First-principles data

AgSn4Se5 [I4/m] / r2SCAN+rVV10 / L* 82 / color coordinate a* -1 / b* (CIELAB color) 1 / C*ab 1
SrCa7Mn7TiO23 [P1] / r2SCAN+U / μ0M 0.63 T / electron spin polarisation at εF 100 %
Zr4InN2 [Cmcm] / DFT-r2SCAN / average QTAIM atomic volume of Zr 15.3 Å3 / average QTAIM atomic volume of In 28.1 Å3 / average QTAIM atomic volume of N 13.4 Å3
Pm-3m NbIr3(100)/P-4m2 AlInAs2(001) [zincblende (100)] / r2SCAN+rVV10 (remark: this method failed a lab check: work of separation) / work of separation per unit area 2.52 J/m²
K3CaPu2O6 [C2/m] / DFT-r2SCAN / hull distance 0.0 meV/atom / cohesive energy 5.09 eV atom⁻¹ / mass per unit volume 6.15 g/cm³ / E_form (SOC) -2.751 eV atom⁻¹
InAlP2(110) with a Sc3Si5 overlayer / r2SCAN with HSE06 band edges (remark: this method failed a lab check: a barrier's change between two contacts on one III–V crystal; this method failed a lab check: a barrier's change between two nitrides or other such compounds on Si or Ge) / barrier height ΦBn 0.81 eV / barrier height ΦBp 1.42 eV
YIn(AsO4)2 [I-4m2], T = 600 K / DFT-r2SCAN / frequency at 50% cumulative lattice thermal conductivity for 100 nm grains 80 cm⁻¹ / frequency at 90% cumulative lattice thermal conductivity for 100 nm grains 269 cm⁻¹
ordered Cd0.2Zn0.8O [R3m] / DFT-r2SCAN / lowest zone-center optical phonon frequency (negative if imaginary) 36.65 cm⁻¹ / directionally averaged lattice thermal conductivity κL at room temperature 12.91 W m⁻¹ K⁻¹ / phonon thermal conductivity κph in the plane normal to c at room temperature 16.26 W m⁻¹ K⁻¹ / lattice thermal conductivity (κxx + κyy + κzz)/3 at room temperature with one isotope per element 13.76 W m⁻¹ K⁻¹
ZnInP [R-3m] / DFT-r2SCAN / distance between the nearest zinc and phosphorus atoms 2.42 Å / distance between the nearest indium and phosphorus atoms 2.92 Å
Rb2SmYTe4 [P2/m] / r2SCAN+rVV10 (remark: 4f levels left out) / hull distance 1 meV/atom / mass per unit volume 5.11 g/cm³ / E_form (SOC) -1.650 eV atom⁻¹
amorphous Si–N (42.9 at.% Si and 57.1 at.% N), Ta at the Si position, mean of the individual site values / DFT-r2SCAN (remark: the same calculation in HSE06 failed its lab check in oxides; a learned potential made the glass) / (1+/0) defect level above the top of the valence band 1.81 eV / (0/1−) defect level above the top of the valence band 1.76 eV / (1+/1−) defect level above the top of the valence band 1.79 eV
langasite-type La3Ga5ZrO14, mobile electrons / HSE06+SOC / thermoelectric power at 600 K and a carrier density of 1e+18 cm⁻³ -478 μV K⁻¹ / thermoelectric power at 600 K and a carrier density of 1e+19 cm⁻³ -283 μV K⁻¹ / thermoelectric power at 600 K and a carrier density of 1e+20 cm⁻³ -115 μV K⁻¹
Ti5As4 [P63/mcm] / DFT-r2SCAN / magnetic moment per atom 0.0 μB/atom
Ca2AlTaO6 [R-3] / DFT-r2SCAN / mass per unit volume 5.742 g/cm³ / mean NN distance 2.001 Å / a-axis lattice constant 5.408 Å / lattice constant c 13.16 Å / ⟨d⟩ from the Al site to its 6 NNs 1.903 Å
ScMgIr2 [P4/mmm] / DFT-r2SCAN / spectral reflectance R(λ) at 450 nm 46 % / spectral reflectance R(λ) at 550 nm 55 % / spectral reflectance R(λ) at 633 nm 60 % / spectral reflectance R(λ) at 650 nm 61 %
YScHf2Ag2 [P-1] / PET-MAD-S 1.6 (machine-learned potential) / transverse wave speed cT in a polycrystalline solid 1.794 km/s / θD from elastic constants 213.8 K
Fm-3m TaN(100)/P63/mmc La(0001) / r2SCAN+rVV10 / work of separation per unit area 2.41 J/m² / minimum interfacial distance 2.54 Å / ΔΦ (film relative to the substrate) -0.43 eV
Ge4Se9 [Pca21], F on Se's site, site 4a at 0.15 0.34 0.48 / r2SCAN+rVV10 with HSE06 band edges / zero-phonon line for electron capture in charge state 0 1.23 eV / Franck–Condon shift for electron capture at charge 0 0.58 eV / mean energy of the phonons coupled to electron capture by a center of charge 0 24 meV / lower bound on the Huang–Rhys factor S for electron capture in charge state 0 23.6 / classical electron capture barrier ΔEb (initial charge 0) 0.19 eV / PL peak position for radiative electron capture by the 0 charge state 0.66 eV
Au3Ge4 [C2/m] / DFT-r2SCAN / per-atom electron population of the occupied Au(5d) states 9.5 / occupied Au 5d band centre relative to EF -5.33 eV / per-atom electron population of the occupied Ge(4s) states 1.7 / occupied Ge 4s band centre relative to EF -8.25 eV / per-atom electron population of the occupied Ge(4p) states 2.6 / occupied Ge 4p band centre relative to EF -3.71 eV
Sr2Pt4ZnGe3 [P-4m2] / DFT-r2SCAN / formation energy from the elements -0.8 eV atom⁻¹
RbB2AsO6 [I-42d] / DFT-HSE06 / computed smallest direct band-gap energy Eg,dir 5.99 eV / computed fundamental gap including spin–orbit effects 5.99 eV
strontium tetrafluoroborate (Sr(BF4)2) [P-3m1], holes in the valence band / r2SCAN+SOC (remark: The holes are so heavy that they may hop rather than move in bands, which the calculation assumes) / max. power factor/τ (T = 300 K) 12 ×10¹⁰ W/(m K² s) / max. power factor/τ (T = 600 K) 14 ×10¹⁰ W/(m K² s) / max. power factor/τ (T = 900 K) 13 ×10¹⁰ W/(m K² s)
VMoB [Pnma] / DFT-r2SCAN / dip position in the reflection spectrum 420 nm / reflectivity at the dip wavelength 51 %
YBi3V4O16 [C222] / DFT-r2SCAN / highest longitudinal-optic (LO) polar mode frequency 938 cm⁻¹
InAlO3 [R3c], (11-20) surface, 10.3 Å film / DFT-PBEsol / conduction band minimum below the vacuum level 4.8 eV
Hf4CuAu [P4/mmm] / DFT-r2SCAN / L* 77 / color coordinate a* 0.00 / b* (CIELAB color) -1 / C*ab 1
SrRuNiSi2 [I-4m2] / MACE-MPA-0 (machine-learned potential) / mean atomic volume 18 Å³/atom
ScIr2Si2 [P4/nmm] / DFT-r2SCAN / absorption cross section per unit volume of a small sphere in water from 400 to 700 nm 15 μm²/μm³ / absorption cross section per unit volume of a small sphere in water from 700 to 1350 nm 6.5 μm²/μm³
stannite Cu2CdSiTe4 [I-42m], temperature: 600, carriers: electrons, doping: 19 / r2SCAN's bands with HSE06's correction to the gap (with spin-orbit coupling) / computed fundamental gap including spin–orbit effects 1.13 eV
Pd [Fm-3m] / LAK / C33 162 GPa / C44 51.7 GPa / C66 51.7 GPa [experiment: C44 71.7 GPa (fcc, 298 K)]
HfPd [P4/nmm] / MN12-SX / computed E_gap 0.0 eV
Sc3Cu3Bi4 [I-43d] / DFT-r2SCAN / electric field gradient Vzz at Sc 1.57 ×10²¹ V/m² / ηQ(Sc) 0.00 / absolute value of the nuclear quadrupole coupling constant of scandium 8.33 MHz / highest-frequency Sc NQR line 1.78 MHz / electric field gradient Vzz at Cu 0.76 ×10²¹ V/m² / ηQ(Cu) 0.00